## Ag14InBi [P4/mmm]
r²SCAN results
formation energy relative to the convex hull: 43 meV atom⁻¹
atomization energy per atom: 2.78 eV/atom
DOS at E_F: 0.30 per eV per atom
bare Sommerfeld coefficient: 11.2 mJ/(mol K²)
ρ: 10.35 g/cc
DFT+SOC formation energy: 0.034 eV/atom

## F6 In1 Mn1 V1 [C2]
r²SCAN+U results
phonon entropy S_ph(50 K): 46.8 J/(mol K)
phonon entropy S_ph(100 K): 105.3 J/(mol K)
phonon entropy S_ph(200 K): 203.4 J/(mol K)
phonon entropy S_ph(298 K): 276.3 J/(mol K)
phonon entropy S_ph(600 K): 421.2 J/(mol K)
phonon entropy S_ph(1000 K): 533.7 J/(mol K)

## Au3 In1 Pd2 [P-6m2], fixed Au3Ag2In cell
PBEsol+DMFT results
linear specific heat coefficient γ: 4.692 mJ/(mol K²)

## Pt2 S3 Sn1 [P-3m1]
r²SCAN results
formation energy relative to the convex hull: 143 meV atom⁻¹
atomization energy per atom: 4.34 eV/atom
DOS at E_F: 0.46 per eV per atom
bare Sommerfeld coefficient: 6.42 mJ/(mol K²)
ρ: 8.57 g/cc
DFT+SOC formation energy: -0.415 eV/atom

## kalicinite (KHCO3)
r²SCAN+rVV10 results
phonon entropy S_ph(50 K): 11.4 J/(mol K)
phonon entropy S_ph(100 K): 37.2 J/(mol K)
phonon entropy S_ph(200 K): 79.8 J/(mol K)
phonon entropy S_ph(298 K): 111.0 J/(mol K)
phonon entropy S_ph(600 K): 180.6 J/(mol K)
phonon entropy S_ph(1000 K): 243.0 J/(mol K)
experiment: standard entropy 115.5 J/(mol K) (298 K)

## Ca1 Ir3 Sn2 [P6/mmm]
r²SCAN results
formation energy relative to the convex hull: 141 meV atom⁻¹
atomization energy per atom: 5.31 eV/atom
DOS at E_F: 0.46 per eV per atom
bare Sommerfeld coefficient: 6.48 mJ/(mol K²)
ρ: 11.95 g/cc
DFT+SOC formation energy: -0.297 eV/atom

## La4SiTe3 [P2/c]
r²SCAN+rVV10 results
formation energy relative to the convex hull: 1 meV atom⁻¹
atomization energy per atom: 5.31 eV/atom
DOS at E_F: 0.43 per eV per atom
bare Sommerfeld coefficient: 8.16 mJ/(mol K²)
ρ: 6.06 g/cc
DFT+SOC formation energy: -1.647 eV/atom

## GaAl(BO3)2 [R-3]
r²SCAN results
phonon entropy S_ph(50 K): 2 J/(mol K)
phonon entropy S_ph(100 K): 13 J/(mol K)
phonon entropy S_ph(200 K): 58 J/(mol K)
phonon entropy S_ph(298 K): 107 J/(mol K)
phonon entropy S_ph(600 K): 231 J/(mol K)
phonon entropy S_ph(1000 K): 343 J/(mol K)

## NbO [Pm-3m]
PBEsol with the coupling to phonons results
Sommerfeld coefficient: 2.65 mJ/(mol K²)
experiment: Sommerfeld coefficient 2.48 mJ/(mol K²) (ordered defect NaCl)

## Al1 Pt2 Sn1 Sr1 [P4/nmm]
r²SCAN results
formation energy relative to the convex hull: 77 meV atom⁻¹
atomization energy per atom: 4.93 eV/atom
DOS at E_F: 0.57 per eV per atom
bare Sommerfeld coefficient: 6.75 mJ/(mol K²)
ρ: 9.65 g/cc
DFT+SOC formation energy: -0.903 eV/atom

## zinc blende MgSe [F-43m]
PET-OMAD-S (machine-learned potential) results
α_V/3 (300 K): 5.568 ppm/°C
macroscopic Grüneisen parameter at 300 K: 0.505
C_p at 300 K: 46.30 J/(mol K)
entropy at 298.15 K: 69.48 J/(mol K)
experiment: MgSe (phase not stated): standard entropy 62.8 J/(mol K) (298 K); MgSe (rock salt, Fm-3m): heat capacity 47.98 J/(mol K) (298 K)

## C3 Cr2 V2 [C2/m]
r²SCAN results
formation energy relative to the convex hull: 37 meV atom⁻¹
atomization energy per atom: 5.91 eV/atom
DOS at E_F: 0.64 per eV per atom
bare Sommerfeld coefficient: 10.50 mJ/(mol K²)
ρ: 5.84 g/cc

## Co1 In5 [I4/mcm], (1 0 0) slab, 3.5 Å thick film
PBEsol+DMFT results
linear specific heat coefficient γ: 22.092 mJ/(mol K²)

## Au2CdSiTe4 [I-42m]
r²SCAN results
wavenumber of the lowest-lying optical phonon at the Brillouin zone centre (negative if imaginary): 11.76 cm^-1
α_V/3 (300 K): 7.152 ppm/°C
macroscopic Grüneisen parameter at 300 K: 0.872
C_p at 300 K: 192.96 J/(mol K)
entropy at 298.15 K: 385.52 J/(mol K)

## Ag1 Ru2 Y4, (0001) film, ~8 Å thick, indexed on the ordered crystal's axes, outermost Y replaced by Gd
PBEsol+DMFT results
linear specific heat coefficient γ: 8.134 mJ/(mol K²)

## Fe4 Ir5 V4 [I4/m]
PBEsol+DMFT results
linear specific heat coefficient γ: 43.38 mJ/(mol K²)

## TiNbMoAl [P4mm]
PBEsol+DMFT results
linear specific heat coefficient γ: 4.340 mJ/(mol K²)

## Al2 As4 Ba2 La1 [C2/m]
r²SCAN+rVV10 results
formation energy relative to the convex hull: 81 meV atom⁻¹
atomization energy per atom: 4.32 eV/atom
DOS at E_F: 0.42 per eV per atom
bare Sommerfeld coefficient: 8.91 mJ/(mol K²)
ρ: 5.14 g/cc

## BaCaMg2Ga2 [P-3m1]
r²SCAN results
formation energy relative to the convex hull: 32 meV atom⁻¹
atomization energy per atom: 2.55 eV/atom
DOS at E_F: 0.51 per eV per atom
bare Sommerfeld coefficient: 7.20 mJ/(mol K²)
ρ: 3.59 g/cc

## Ga4 In1 La2 Pd3 [P-4m2]
r²SCAN results
formation energy relative to the convex hull: 25 meV atom⁻¹
atomization energy per atom: 4.20 eV/atom
DOS at E_F: 0.51 per eV per atom
bare Sommerfeld coefficient: 12.1 mJ/(mol K²)
ρ: 8.05 g/cc

## Ce1 Na1 Se2 [R-3m]
r²SCAN+rVV10 results
phonon entropy S_ph(50 K): 19.2 J/(mol K)
phonon entropy S_ph(100 K): 60.4 J/(mol K)
phonon entropy S_ph(200 K): 120.0 J/(mol K)
phonon entropy S_ph(298 K): 157.6 J/(mol K)
phonon entropy S_ph(600 K): 226.4 J/(mol K)
phonon entropy S_ph(1000 K): 277.2 J/(mol K)

## K2Pu2F7 [Cmmm]
r²SCAN results
formation energy relative to the convex hull: 56 meV atom⁻¹
atomization energy per atom: 4.88 eV/atom
DOS at E_F: 0.55 per eV per atom
bare Sommerfeld coefficient: 14.3 mJ/(mol K²)
ρ: 5.61 g/cc
DFT+SOC formation energy: -3.537 eV/atom

## Pt15 Sn3 Ti2 [R-3m]
r²SCAN, harmonic, at constant volume results
C_V(298 K) from r2SCAN harmonic phonons: 484 J/(mol K)

## Ca1 Ga1 In1 [P63mc]
r²SCAN results
formation energy relative to the convex hull: 18 meV atom⁻¹
atomization energy per atom: 3.02 eV/atom
DOS at E_F: 0.10 per eV per atom
bare Sommerfeld coefficient: 0.72 mJ/(mol K²)
ρ: 5.19 g/cc

## I6 Li1 Mn1 Tl2 [P-1]
r²SCAN+U+rVV10 results
formation energy relative to the convex hull: 92 meV atom⁻¹
DOS at E_F: 0.30 per eV per atom
bare Sommerfeld coefficient: 7.1 mJ/(mol K²)
ρ: 5.78 g/cc
DFT+SOC formation energy: -0.700 eV/atom

## Eu1 O6 Sb1 Sn1 [P312]
r²SCAN results
phonon entropy S_ph(50 K): 13.5 J/(mol K)
phonon entropy S_ph(100 K): 45.9 J/(mol K)
phonon entropy S_ph(200 K): 115.2 J/(mol K)
phonon entropy S_ph(298 K): 176.4 J/(mol K)
phonon entropy S_ph(600 K): 310.5 J/(mol K)
phonon entropy S_ph(1000 K): 419.4 J/(mol K)

## Cu1 Ni1 Te1 [F-43m], -3% equibiaxial strain in (001)
PBEsol+DMFT results
linear specific heat coefficient γ: 4.386 mJ/(mol K²)

## C4 Hf4 Mo1 [I4/m]
PBEsol+DMFT at 600 K with a fixed double counting results
magnetic-ion PDOS normalized to the total DOS at the poorer DMFT gap edge (0 when the gap is absent or determined by a wide band): 0.00 %
electronic heat capacity coefficient by DMFT: 9.36 mJ/(mol K²)

## In1 O1 Sc3 [Pm-3m]
r²SCAN+rVV10, quasi-harmonic to first order, at constant pressure, with the electrons' part, if any results
C_P (r²SCAN, T = 300 K): 116.0 J/(mol K)

## S2 Si1 [Cc]
PBEsol results
wavenumber of the lowest-lying optical phonon at the Brillouin zone centre (negative if imaginary): 54.77 cm^-1
α_V/3 (300 K): 11.37 ppm/°C
macroscopic Grüneisen parameter at 300 K: 0.577
C_p at 300 K: 62.10 J/(mol K)
entropy at 298.15 K: 74.28 J/(mol K)
experiment: S2 Si1 (Ibam): heat capacity 77.5 J/(mol K) (298 K), standard entropy 80 J/(mol K)

## Al1 N1 Ni1 O1 [P4/nmm], (1 0 0) slab, 5.3 Å thick film
PBEsol+DMFT results
linear specific heat coefficient γ: 5.644 mJ/(mol K²)

## Ir1 Sc1 Ti1 [P-62m], (10-10) slab, 3.8 Å thick film
PBEsol+DMFT results
linear specific heat coefficient γ: 11.100 mJ/(mol K²)